Q: What does GGA-PBE give for AcOI [P4/nmm]?
A: The density ρ is 6.43 g/cm^3 and the E_coh is 5.48 eV/atom.

Task: estimate the r²SCAN result for ThCo5 [P6/mmm].
Answer: density ρ 10.31 g/cm^3 and E_coh 4.96 eV/atom